Calculations on SrMg2P2 in P-3m1, no. 164 with G0W0 from r2SCAN, with spin-orbit coupling where it matters, averaged at 300 K, over all directions yield a ⟨mh*⟩ (G₀W₀) of 0.842 mₑ.

With G0W0 from r2SCAN, with spin-orbit coupling where it matters, averaged at 300 K, over all directions, we obtain for orthorhombic dicalcium germanide (start: r²SCAN, carriers: holes) a ⟨mh*⟩ (G₀W₀) of 0.42 mₑ.

Calculations on ScRhO3 in R3c, no. 161 with G0W0 from r2SCAN, with spin-orbit coupling where it matters, averaged at 300 K, over all directions yield a ⟨mh*⟩ (G₀W₀) of 5.87 mₑ.